First-principles data

[r2SCAN] rhombohedral Ta2Fe3Be (R-3m, no. 166): E_f = -0.16 eV per atom
[PET-MAD-S 1.6 (machine-learned potential)] Sn2GeSi (R3m): E_f = 0.13 eV per atom
[r2SCAN] rhombohedral Sc4IrZnGa2 (R-3m, no. 166): E_f = -0.72 eV per atom
[r2SCAN] orthorhombic Co2ZnIn (Pmmm, no. 47): E_f = 0.14 eV per atom
[rev-vdW-DF2] triclinic Hf2PdS6 (P-1, no. 2): E_f = -1.16 eV per atom
[r2SCAN] rhombohedral IrSi64 (R-3m, no. 166): E_f = 0.03 eV per atom
[r2SCAN+rVV10] orthorhombic Ba3SbAs (Pnma, no. 62): E_f = -1.29 eV per atom
[r2SCAN+rVV10] monoclinic CrSiS3 (C2/m, no. 12): E_f = -0.85 eV per atom